DFT-r2SCAN predicts that Lu3Sb4Sc in Pm-3m (ε_[111] = -1.5%, uniaxial) (remark: doubtful) has an Im(ñ) at 589 nm of 1.773. DFT-r2SCAN predicts that CdCsF6Zn in Imma has a worst-axis ρ_0λ of 92.3 ×10⁻¹⁶ Ω m² and a degree of spin polarization of the current of -100 %. r2SCAN+rVV10 predicts that tetragonal Ta3B2(100) deposited on fcc Rh(110) has an ideal work of separation (W_sep) of 6.63 J/m2, a minimum distance across the interface d_min of 2.04 Å and a contact potential difference Φ(Ta3B2) − Φ(Rh) of -0.88 eV. r2SCAN+rVV10 predicts that LaYSe3 in Pnma has a one-dimensional rms displacement of La atoms at 0 K of 0.036 Å, a one-dimensional rms displacement of Y atoms at 0 K of 0.041 Å and a one-dimensional rms displacement of Se atoms at 0 K of 0.042 Å. r2SCAN+rVV10 predicts that Cs2KAu3As2 in R-3m has a V/N of 32 A^3/atom. DFT-r2SCAN gives PdPt2Rh in P4/mmm a plasma energy of 7.40 eV, a root mean square (RMS) electron velocity on the Fermi surface of 4.78 ×10⁵ m/s, a ρλ of 4.89 ×10⁻¹⁶ Ω m², a lowest plasma frequency ω_p of 7.28 eV, a plasma frequency along the direction where it is highest of 7.47 eV and a ρλ along the most favorable axis of 4.83 ×10⁻¹⁶ Ω m². DFT-r2SCAN predicts that Ga3In3Mg in R-3 has a g(E_F) of 0.38 per eV per atom. DFT-PBEsol gives Cu4LaPd in Cmmm a calculated energy band gap of 0.0 eV. SevenNet-0 (machine-learned potential) gives Sr2LaNbO6 in C2/m a V/N of 16 A^3/atom. HSEsol gives LiPtScSn in F-43m (ε_biax = +1% in the (001) plane) a calculated energy band gap of 1.1 eV. r2SCAN+U gives MnNb3O6 in C2/m a highest spin moment in any atom-centred sphere of 4.32 μ_B. DFT-PBEsol predicts that CGe3Sn2 in Cm (remark: without LO-TO splitting) has a highest-frequency Γ mode without LO–TO splitting of 605 cm⁻¹. DFT-r2SCAN predicts that Rh2Pt3Sn in Fddd has a per-atom electron population of the occupied Sn(5p) states of 2.6 and a barycentre of the filled part of the Sn 5p band referenced to the Fermi energy of -4.80 eV. PBEsol+U gives Cd2Eu in Imma a net spin moment of 2.4 μB/atom. DFT-r2SCAN gives Cd3MgSe3Te in P3m1 (remark: without LO-TO splitting) a highest-frequency Γ mode without LO–TO splitting of 286 cm⁻¹. r2SCAN+rVV10 with HSE06 band edges gives a substitutional zinc impurity at the copper site (ZnCu) in Cu2GeMgTe4 in I-42m (at the allowed chemical potentials that minimize its formation energy) a defect formation enthalpy with the Fermi energy at midgap of 0.39 eV. DFT-HSE06 gives CGaTa2 in R-3m a minimum optical phonon frequency ω_min at the Γ point (imaginary modes negative) of 109.0 cm⁻¹. r2SCAN+rVV10 gives Br2CuK in Cmcm an energy above the hull (EAH) of 30 meV per atom, a cohesive energy (E_coh) of 3.14 eV/atom and a mass per unit volume of 3.97 g/cm^3. DFT-r2SCAN gives Au2F8Pd in P2_1/c a closest Au–F contact distance of 1.91 Å and a closest Pd–F contact distance of 2.15 Å. r2SCAN+U gives MgFeGa4O8 in Cm an effective mass of electrons of 0.28 m_0. r2SCAN+rVV10 gives LaLuO2 in R-3m an electronic DOS in a window of about ±0.2 eV centered on the Fermi energy of 0.184 states/eV per atom. DFT-r2SCAN predicts that Ba5ClO12P3 in P6_3/m has a per-atom electron population of the occupied Ba(5p) states of 5.9, a barycentre of the filled part of the Ba 5p band referenced to the valence band edge E_v of -10.21 eV, a per-atom electron population of the occupied P(3p) states of 1.1, a barycentre of the filled part of the P 3p band referenced to the valence band edge E_v of -4.37 eV, a per-atom electron population of the occupied O(2p) states of 5.2 and a barycentre of the filled part of the O 2p band referenced to the valence band edge E_v of -2.11 eV. r2SCAN+rVV10 with HSE06 band edges gives interstitial H in K3Au3Sb2 in R-3m (in the growth that favours it most) a defect formation energy at the valence band maximum (q = +1) of 0.74 eV, a defect formation energy at the valence band maximum (q = 0) of 1.76 eV and a defect formation energy at the valence band maximum (q = -1) of 2.90 eV. DFT-r2SCAN gives TiVMo6 in P4/mmm a main component V_zz of the EFG tensor at Ti of 0.31 ×10²¹ V/m², an EFG asymmetry (Ti) of 0.00, an absolute value of eQV_zz/h at the titanium nucleus of 1.83 MHz, a position of the highest-frequency peak in the titanium NQR spectrum of 0.393 MHz, a main component V_zz of the EFG tensor at V of -0.29 ×10²¹ V/m² and an EFG asymmetry (V) of 0.00.